Calculated properties

[r²SCAN] hexagonal CoNi6Cu2 (No. 187): colour CIELAB (L*) = 86, colour CIELAB (a*) = -2, colour CIELAB (b*) = 4, colour CIELAB (C*) = 4
[r²SCAN] Pd6SnBi (P4/mmm): states at the Fermi level per eV per atom of its element (Pd 4d) = 0.27, states at the Fermi level per eV per atom of its element (Sn 5s) = 0.026, states at the Fermi level per eV per atom of its element (Sn 5p) = 0.35, states at the Fermi level per eV per atom of its element (Bi 6s) = 0.041, states at the Fermi level per eV per atom of its element (Bi 6p) = 0.66
[r²SCAN] monoclinic La6Si2N (No. 14): energy above hull = 11 meV/atom, cohesive energy = 4.93 eV/atom, density = 5.67 g/cm³
[r²SCAN] tetragonal Ir2ZnGe (No. 123): mean Bader charge (Ir) = -0.67 e, mean Bader charge (Zn) = 0.69 e, mean Bader charge (Ge) = 0.65 e
[r²SCAN shifted to the HSE06 gap] tetragonal Bi4Ti3O12: onset of direct absorption at 1 per μm = 4.03 eV, calculated onset above band gap = 1.20 eV, onset of direct absorption at 10 per μm = 4.35 eV, direct absorption at 589 nm = 0.00 per μm, efficiency of an ideal solar cell 0.5 μm thick by direct absorption = 0.2 %
[PBE+D3] orthorhombic BaSO4 (No. 62): formation energy = -2.3 eV/atom; vs expt.: formation enthalpy -1473.2 kJ/mol (298 K)
[r²SCAN] orthorhombic Sc3CoRu2 (No. 65): volume = 16 Å³/atom
[r²SCAN+U] BiCu2O3 (C2/m): field gradient Vzz (Bi) = -34.3 ×10²¹ V/m², field gradient's asymmetry (Bi) = 0.45, quadrupole coupling size (Bi) = 350 MHz, highest NQR line (Bi) = 57.4 MHz
[r²SCAN shifted to the HSE06 gap] monoclinic K2Ba2NpO6 (No. 12): refractive index at long wavelengths = 1.76, electronic permittivity = 3.10, refractive index at 589 nm = 1.79, birefringence at long wavelengths = 0.100, birefringence at 589 nm = 0.109, Abbe number = 35
[r²SCAN] cubic EuPb3 (No. 221): bulk modulus = 43 GPa
[PBEsol+DMFT] tetragonal Cu4S3 (No. 141): largest lasting moment of a d shell in the paramagnet = 0.022 μB, largest instantaneous moment of a d shell = 0.354 μB, mass enhancement of the quasiparticles = 1.002
[HSE06 with spin–orbit coupling] Mg0.25Zn0.75O–ZnO heterointerface, (0001) orientation, at the in-plane lattice constant of In0.3125Al0.6875N (remark: this method failed a lab check: barrier for holes): hole barrier from the first layer into the second = -0.195 eV
[r²SCAN+rVV10] C0.82Si0.18 glass (2.303 g/cm3) (remark: a learned potential made the glass): Young's modulus = 216 GPa, mean coordination = 3.30, mean bond length = 1.638 Å, formation energy = 0.565 eV/atom, pressure = -2.2 GPa
[HSE06] O0.6364La0.1818Hf0.1818 glass, Cu in an interstitial position (Cu_{i}), site average (remark: this method missed its lab check; a learned potential made the glass; only 1 of 6 sites gave a value): vertical level above valence band (charge +2 to +3) = 0.11 eV, vertical level below conduction band (charge +2 to +3) = 5.23 eV
[r²SCAN+U] triclinic Co2Fe3V(PO4)6 (No. 1): elastic constant (C11) = 197 GPa, elastic constant (C12) = 111 GPa, elastic constant (C13) = 104 GPa, elastic constant (C22) = 214 GPa, elastic constant (C23) = 110 GPa, elastic constant (C33) = 230 GPa
[LDA] NiCu2Al (I-4m2), (100) surface, 5.4 Å film: work function = 4.6 eV